Computed values

Q: What does a photovoltaic cell's simulation (drift-diffusion, with HSE06's gap and AMSET on r²SCAN's bands) give for In3Al5As8 [C2]?
A: The PCE under the lamp is 30.3 %, the FF under lamp light is 78 %, the short-circuit current per unit incident power under lamp illumination is 454 mA/W and the open-circuit voltage under lamp illumination is 0.85 V.

Task: estimate the DFT (r2SCAN) result for Cu₅Au₂Zn [I4/mmm].
Answer: mean atomic volume 13.2 Å³ per atom

Q: What does DFT (r2SCAN) give for Mn₁₁Pd₂₁ [P4/mmm] (for T = 300 K)?
A: The 50% quantile of the κL-weighted phonon frequency distribution is 56 cm^-1 and the 90% quantile of the κL-weighted phonon frequency distribution is 135 cm^-1.

Q: What does HSE06+D3(BJ) give for AsSe₂S₃F [P1] (remark: doubtful: it relaxed to a cell whose proportions differ from the given one's by over 8%)?
A: The me* is 0.67 mₑ.

Task: estimate the r²SCAN+rVV10 shifted to the HSE06 gap result for C₂H₃CuN₄S [P2₁/c].
Answer: direct-transition absorption onset at α = 1 × 10⁴ cm⁻¹ 3.56 eV, computed absorption onset energy minus bandgap 0.04 eV, direct-transition absorption onset at α = 10 × 10⁴ cm⁻¹ 3.71 eV, direct contribution to the absorption coefficient at 589 nm 0.00 per μm and ideal solar cell efficiency for a 0.5 μm thick absorber with direct absorption only 1.0 %

Task: estimate the r²SCAN+rVV10 result for orthorhombic Cd₂GeAs₄ (001) on a tetragonal SrO₂ (001) substrate.
Answer: work of interfacial separation 0.73 J m⁻², smallest cross-interface atomic separation 1.72 Å and interface dipole (ID) 0.77 eV

Q: What does r²SCAN with spin–orbit coupling give for mobile holes (h⁺) in AgCuZnSnTe₄ [I-4] (remark: The undoped crystal's own electrons and holes change the coefficient by 10 μV/K or more up to 10²⁰ per cm³ at 300 K, up to 10²⁰ at 600 K and up to 10²⁰ at 900 K, and the second set's often at heavier doping and lower temperature too. Those values, of which some even have their sign reversed, hang on the overlap, and on giving electrons and holes the same relaxation time. r2SCAN can close a real gap. HSE06 gives these bands a gap of 0.24 eV)?
A: The highest power factor normalised by the relaxation time at 900 K with a Seebeck coefficient of magnitude no less than 100 microvolts per K is 37 ×10¹⁰ W/(m K² s).

Q: What does r²SCAN+rVV10 with HSE06 band edges give for a monoclinic TiS₃ (001)/cubic AlAs (110) junction?
A: The valence band offset ΔEv (positive if lower in the substrate) is -0.674 eV and the conduction band offset ΔEc (positive if lower in the substrate) is -1.57 eV.

Q: What does r²SCAN+rVV10 give for Mg(H2PO4)2·4H2O [P-1]?
A: The me* (DOS) is 0.50 mₑ, the NC (300 K) is 9e+18 cm⁻³, the energy difference between the first and second conduction bands is 2.19 eV, the hole eff. mass is 17 mₑ, the mh* (DOS) is 14 mₑ and the effective DOS Nv (T = 300 K) is 1.4e+21 cm⁻³.

Task: estimate the r²SCAN shifted to the HSE06 gap result for sulvanite Cu₃NbS₄ [P-43m].
Answer: direct-transition absorption onset at α = 10 × 10⁴ cm⁻¹ 3.31 eV, direct contribution to the absorption coefficient at 589 nm 0.00 per μm and ideal solar cell efficiency for a 0.5 μm thick absorber with direct absorption only 2.5 %

Task: estimate the DFT (r2SCAN) result for LaCuP [P-6m2].
Answer: volume-specific absorption cross-section σ_abs/V of a small sphere in H₂O (400–700 nm) 14 μm²/μm³ and volume-specific absorption cross-section σ_abs/V of a small sphere in H₂O (700–1350 nm) 4.3 μm²/μm³

Task: estimate the r²SCAN+rVV10 result for C₁₀H₈N₂ [P2₁/c].
Answer: me* 4.50 mₑ

Q: What does r²SCAN+rVV10 give for CsSnPS₄ [Pnma] (remark: has imaginary modes; without LO-TO splitting)?
A: The maximum zone-center phonon frequency (no LO-TO splitting) is 586 cm^-1.

Q: What does DFT (r2SCAN) give for Y₃RhAl₃Sn₂ [P-62m]?
A: The mean atomic volume is 21.8 Å³ per atom.

Q: What does HSE06 with spin–orbit coupling give for InAlSb (81.25% In)/InSb, (001) orientation, at the in-plane lattice constant of In₀.₈₁₂₅Al₀.₁₈₇₅Sb?
A: The conduction band offset ΔEc (positive if lower in the first layer) is -0.205 eV, the valence band offset ΔEv (positive if lower in the second layer) is -0.121 eV, the computed band gap Eg of the first layer is 0.423 eV and the computed band gap Eg of the second layer is 0.098 eV.

Task: estimate the HISS result for RuAl₄Ni₅ [P3m1] (using the RuCo₄Ni₅ cell parameters).
Answer: net magnetization 0.33 Bohr magnetons per atom

Q: What does DFT (r2SCAN) give for Cu₇Ag [Cmmm]?
A: The Drude plasma energy ħΩ_p is 8.57 eV, the Fermi-surface rms average of vF is 11.0 ×10⁵ m/s, the resistivity–mean free path product (ρλ) is 7.53 ×10⁻¹⁶ Ω m², the minimum unscreened plasma frequency is 8.35 eV, the ħω_p (max) is 8.88 eV and the product of resistivity and electron mean free path along the most favourable axis is 6.79 ×10⁻¹⁶ Ω m².

Q: What does DFT (r2SCAN) give for Hf₂MnAl [P4/mmm]?
A: The enthalpy of formation is -0.24 eV/atom.

Task: estimate the hybrid DFT (HSE06) result for CmSb3O9 [Cmcm].
Answer: computed E_gap 3.34 eV

Task: estimate the DFT (r2SCAN) result for LaHfAs₂ [R-3m].
Answer: enthalpy of formation -1.47 eV/atom

Q: What does DFT (r2SCAN) give for Ca₆PbO₈ [Fm-3m]?
A: The shortest Pb–O distance is 2.20 Å and the shortest Ca–O distance is 2.40 Å.

Task: estimate the SevenNet-l3i5 (machine-learned potential) result for InGa₃PSb₂As [Pmm2] (under uniaxial strain of -3% in the [001] direction).
Answer: lowest optical phonon frequency at Γ (imaginary shown as negative) 56.31 cm^-1

Q: What does DFT (PBEsol) give for NaAuTeSe2 [C2/c]?
A: The computed Eg (direct) is 0.763 eV.

Task: estimate the DFT (r2SCAN) result for ScMg₂Ir [Cmcm].
Answer: product of resistivity and electron mean free path along the least favourable axis 23.1 ×10⁻¹⁶ Ω m²